First-principles data

PuOs2 (Fd-3m), 189Os Mössbauer spectrum | r2SCAN | isomer shift against a source of ¹⁸⁹Ir (Os): -1.51 mm/s